DFT results

BaOs₂O₈ [C2/m]
functional: r²SCAN+rVV10
size of the spin moment per osmium atom with spin-orbit interaction included: 0.27 μB

Ag₂Mg₂AsO₆ [C2/m]
functional: r2SCAN meta-GGA
ρλ product along the least favorable axis: 106 ×10⁻¹⁶ Ω m²
spin polarisation of the current: -54 %

LaYAg₂(110) slab [P4/mmm], 10.3 Å film
functional: HSE06 hybrid DFT
WF: 2.98 eV

Mo2Rh5Pt2 [C2/m]
functional: r2SCAN meta-GGA
electronic density of states at the Fermi level N(E_F): 0.85 per eV per atom

C₂₀H₃₂Cl₉In₃P₄ [P1]
functional: r²SCAN+rVV10
per-atom electron population of the occupied In(5s) states: 0.9
VBM-referenced center of mass of the occupied In 5s partial DOS: -6.31 eV
per-atom electron population of the occupied In(5p) states: 1.5
per-atom electron population of the occupied C(2p) states: 3.3
per-atom electron population of the occupied P(3p) states: 2.9
per-atom electron population of the occupied H(1s) states: 0.6

Y3Au2Al9 [Immm]
functional: r2SCAN meta-GGA
ε″ (interband, 3 eV): 20
ε″ (interband, 5 eV): 7.1

tetragonal rutile tin dioxide, As substitutional on O
functional: r²SCAN with HSE06 band edges
remark: further charges may be stable
(+/0) thermodynamic transition level above the valence band edge: 2.61 eV
(+/0) thermodynamic transition level below the conduction band edge: 0.23 eV

indium monosulfide [Pnnm], +3% uniaxial strain along [100], other dimensions held
functional: GLLB-SC
remark: doubtful
harmonic average of the effective mass of holes over crystal directions: 0.784 m_e

NbPt₃ [Pm-3m]
functional: DFT (PBEsol)
average DOS within approximately ±0.2 eV of the Fermi level: 1.341 states/eV per atom
mean Fermi velocity ⟨v_F⟩: 2.549 10⁵ m/s
G_VRH: 89.92 GPa
E_Hill: 243.7 GPa
stiffness matrix element C11: 385.6 GPa
stiffness matrix element C12: 228.6 GPa

Ba₃CaNp₂O₉ [C2]
functional: r²SCAN+U
Bader volume averaged over Ba sites: 24.3 Å³
Bader volume averaged over Ca sites: 11.3 Å³
Bader volume averaged over Np sites: 14.7 Å³
Bader volume averaged over O sites: 14.9 Å³

Ca2FeReO6 [P21/c], (001) surface, ending in 2 O over FeRe
functional: r2SCAN meta-GGA
WF: 5.07 eV

CaY₂SnO₆ [R3], +4.5% biaxial strain in the (10-10) plane
functional: HSE06 hybrid DFT
computed smallest direct gap: 5.012 eV
E_strain: 36.40 meV atom⁻¹
average of the two in-plane principal stresses (tension taken as positive): 9.024 GPa